Simulation summary

Crystal & Space group & System & Method & Remark & Result \\
\hline
zinc-blende GaAs & No. 216 & complex formed by a hydrogen interstitial and gallium-site zinc (H_i–Zn_Ga) & HSE & shallow levels aren't counted & stable charge state for all Fermi levels in the gap 0 e \\
TiCrIr2B2 & P-62m & - & r²SCAN & - & titanium 3d density of states at the Fermi energy per eV per titanium atom 0.56; chromium 3d density of states at the Fermi energy per eV per chromium atom 0.47; iridium 5d density of states at the Fermi energy per eV per iridium atom 0.30; boron 2p density of states at the Fermi energy per eV per boron atom 0.072 \\
Hf2Ta2TeSe & No. 74 & - & r2SCAN+SOC & doubtful: it includes the strain energy of another functional's geometry & ΔH_mix relative to HfTaSe (P4/nmm) and HfTaTe (P4/nmm) -3.201 meV atom⁻¹ \\
SrCd2MnF8 & No. 82 & - & r2SCAN+U & - & heat of formation -3.02 eV atom⁻¹ \\
scheelite-type CaMoO4 & - & oxygen vacancy (V_O) & DD-RSH-CAM & further charges may be stable & (+2/+1) charge transition level above the VBM 3.29 eV; (+2/+1) charge transition level below the CBM 3.51 eV; (+1/0) charge transition level above the VBM 4.69 eV; (+1/0) charge transition level below the CBM 2.12 eV \\
AlB2-type VB2 & P6/mmm & Te substituting for B, 3.12% Te & HSE & - & DOS near EF (about ±0.4 eV) 0.330 states/eV per atom \\
TiRhSi & No. 62 & - & r²SCAN & - & G 99 GPa; elastic modulus (E) 255 GPa \\
TiSiC2 & No. 115 & at 3 GPa & BEEF-vdW & - & theoretical energy gap 0.54 eV \\
Hf3STe5 & No. 156 & - & rVV10 & - & lowest Γ-point phonon frequency excluding acoustic modes (imaginary reported as negative) 17.21 cm^-1 \\
C8H8ClNO6 & P-1 & - & r2SCAN+rVV10 shifted to the HSE06 gap & - & n at 589 nm along the indicatrix axis 36° from the crystallographic c axis 1.53; refractive index at 589 nm for light polarized at 40° to b 1.82; n at 589 nm along the indicatrix axis 59° from the crystallographic c axis 2.09 \\
NiPd4Pt2 & Cmmm & - & r²SCAN & - & nearest-neighbour Ni–Pd distance 2.57 angstrom; smallest platinum–platinum separation d_min 2.65 angstrom; smallest palladium–palladium separation d_min 2.73 angstrom \\
Ga5As3Se3 & No. 25 & gallium-site gadolinium (Gd_Ga), site 2g at 0 0.34 0.01 & r2SCAN+rVV10 with HSE06 band edges & - & number of unpaired electrons outside 4f shells in charge state +1 1; number of unpaired electrons outside 4f shells in charge state 0 0.00 \\
BiSbOS2 & Ima2 & - & GGA-PBEsol & without LO-TO splitting & highest phonon wavenumber at q = 0 (without LO–TO splitting) 438 cm^-1 \\
Sc2Mg3Ag2Au & No. 115 & - & r²SCAN & - & stiffness coefficient c11 132 GPa; stiffness coefficient c12 29.5 GPa; stiffness coefficient c13 60.4 GPa; stiffness coefficient c33 88.6 GPa; stiffness coefficient c44 52.3 GPa; stiffness coefficient c66 18.8 GPa \\
HgBe3S3Se & No. 160 & -1% uniaxial strain along [11-20] & PET-MAD-S 1.6+D3(BJ) (machine-learned potential) & - & volume per atom 17.2 Å^3/atom \\
Si2H2Cl4 & No. 14 & - & HSE & doubtful & conduction-band effective mass 1.68 m₀ \\